First-principles data

Au5Ca6Ni (P4/mmm) | r2SCAN | cell volume V: 273.8 Å³ | number of atoms in the cell: 12 | volume per atom: 22.82 Å³
MgNSc2 (P63/mmc) | PBEsol | cell volume V: 139.6 Å³ | number of formula units Z: 2
CuTe2Tl (P-4m2) | PBEsol | cell volume V: 122.9 Å³ | number of atoms in the cell: 4
CaSnTe2 (R-3m) | PET-OMat-S (machine-learned potential) | cell volume V (hexagonal axes, 12 atoms): 400.0 Å³
Ag4Lu3Sn4 (Immm) | r2SCAN | cell volume V (22 atoms): 494.6 Å³ | volume per atom: 22.48 Å³
LaRu2Si2N (I4/mmm) | PBEsol | cell volume V (12 atoms): 189.5 Å³ | volume per atom: 15.80 Å³
As3Nb4P (C2) | r2SCAN | cell volume V: 274.4 Å³ | number of formula units Z: 2
OSb2Te2 (C2/m) | PBE+D3(BJ) | cell volume V (20 atoms): 525.6 Å³
Zn3In2Se6 (R3) | PBEsol | cell volume V (hexagonal axes): 823.7 Å³ | number of formula units Z: 3
KLa2NaO12Sn4 (Pmm2) | SevenNet-l3i5 (machine-learned potential) | cell volume V: 271.5 Å³ | number of formula units Z: 1
NTaZr3 (Pm-3m) | PBEsol | cell volume V: 88.10 Å³ | number of formula units Z: 1
Cd2MgTe4Zn (R3m) | PBEsol | cell volume V (hexagonal axes, 24 atoms): 777.0 Å³
CoFeSnV (F-43m) | r2SCAN | cell volume V (Z = 4): 215.7 Å³
Na8O11Sn4 (P1) | r2SCAN | cell volume V: 290.0 Å³ | number of formula units Z: 1
tetragonal F4LiYb | r2SCAN | cell volume V: 277.7 Å³ | number of atoms in the cell: 24 | volume per atom: 11.57 Å³
Ca2Ga4O9Sr (R32) | MACE-MPA-0+D3(BJ) (machine-learned potential) | cell volume V (hexagonal axes): 565.5 Å³ | number of formula units Z: 3
Ag2ZnGeTe4 (I-42m) | LDA | cell volume V (16 atoms): 468.5 Å³
Ge2SnYb2 (P4/mbm) | r2SCAN | cell volume V (10 atoms): 231.8 Å³ | volume per atom: 23.18 Å³
Ba6Cr5SiO16 (Pmn21) | r²SCAN+U | cell volume V (56 atoms): 791.8 Å³ | volume per atom: 14.14 Å³
Li2InO2F (P-3m1) | PBEsol | cell volume V: 61.10 Å³ | number of formula units Z: 1
AlAsIn2P2 (I-4m2) | PET-OMat-S (machine-learned potential) | cell volume V: 303.8 Å³ | number of formula units Z: 2 | volume per atom: 25.31 Å³
HfAu3 (Pmmn) | SCAN | cell volume V (Z = 2): 139.8 Å³ | volume per atom: 17.47 Å³
Mo3Pt2N (P4132) | MACE-MPA-0 (machine-learned potential) | cell volume V (24 atoms): 327.3 Å³
N3Nb4Ta2 (C2/m) | PET-OMAD-S (machine-learned potential) | cell volume V (Z = 2): 237.1 Å³ | volume per atom: 13.17 Å³